Calculated properties

When LiInTeS4 in Imma is calculated with r²SCAN, the heat of formation is -0.6 eV per atom.
When Zn5Se4S in P3m1 is calculated with r2SCAN+rVV10, the heat of formation is -0.8 eV per atom.
When Na3TaSe3S in Cm is calculated with SevenNet-0 (machine-learned potential), the heat of formation is -1.0 eV per atom.
We ran PBEsol on CrCu5P in P4/mmm (remark: not the ground state) and found that its heat of formation is 0.2 eV per atom.
We ran PBEsol on Cu2MnZrS4 in Fmm2 and found that its heat of formation is -0.7 eV per atom.
We ran HSE06 on La2Al3Si in Pmm2 and found that its heat of formation is -0.7 eV per atom.
We ran r²SCAN on Sr2Rh3PdSb4 in P-4m2 and found that its heat of formation is -0.8 eV per atom.
When CaBi4Cu3O12 in Im-3 is calculated with r²SCAN, the heat of formation is -1.1 eV per atom.
When Ru2CuAl in P4/mmm is calculated with LAK, the heat of formation is -0.2 eV per atom.
We ran HSE06 on In2GaBP4 in Pmm2 (remark: doubtful: it includes the strain energy of another functional's geometry) and found that its heat of formation is -0.2 eV per atom.
When Zr5Si4O2S4 in I4mm is calculated with r²SCAN, the heat of formation is -1.8 eV per atom.
We ran r2SCAN+rVV10 on NaBiTe2 in R-3m and found that its heat of formation is -0.6 eV per atom.